HSE predicts that Tl2Pb2Te3 (space group C2/m, monoclinic) has a theoretical smallest direct gap of 1.20 eV, a theoretical band-gap energy (incl. SOC) of 0.42 eV and a theoretical smallest same-k valence-to-conduction gap with SOC of 0.62 eV. r²SCAN gives V2InC (space group P63/mmc) a crystal density of 7.17 g/cm3, an energy relative to competing phases of -4 meV per atom, a cohesive energy Ec of 5.28 eV/atom and a total DOS at the Fermi energy of 0.60 per eV per atom. HSE gives AuSb2O6 (space group P21/c, monoclinic) a largest principal hole effective mass of 10 m0, a density-of-states mass md* for holes of 5.4 m0 and a Nv at 300 K of 3.2e+20 per cm³. HSE gives HfBe4C3 (space group R-3m, rhombohedral) a theoretical electronic band gap of 0.00 eV. r2SCAN+U+rVV10 gives CsCoFe2Cl8 (space group P-1, triclinic) a Cs 5p PDOS per atom integrated over occupied states of 6.0, an occupied Cs 5p band centre relative to EF of -7.42 eV, a Co 3d PDOS per atom integrated over occupied states of 7.2, an occupied Co 3d band centre relative to EF of -4.26 eV, a Fe 3d PDOS per atom integrated over occupied states of 6.0 and an occupied Fe 3d band centre relative to EF of -5.50 eV. HSE predicts that CaAl2As2 (space group R-3m, rhombohedral) has a theoretical smallest direct gap of 1.60 eV and a theoretical band-gap energy (incl. SOC) of 0.73 eV. r2SCAN + spin-orbit coupling gives Ca6ZrSe8 (space group Fm-3m, cubic) a linear spin-splitting coefficient of the conduction band of 0.00 eV Å. r²SCAN gives ZnBe2S3 (space group Fdd2, orthorhombic) an electron Fröhlich coupling constant of 0.647, an electron polaron binding energy Ep of 39 meV, a polaronic electron mass of 0.44 m0, a dimensionless Fröhlich hole–phonon coupling constant of 0.973, an E_bind of the hole polaron of 60 meV and a hole polaron effective mass of 0.92 m0.